crystal; theory; unit-cell volume (Z = 2) [Å³]
c-Na3PSe4; HSE06; 394.4